Computed values

r2SCAN gives GeSi5 [C2/m, no. 12] a mean Ge-site bond distance (CN = 4) of 2.396 angstrom.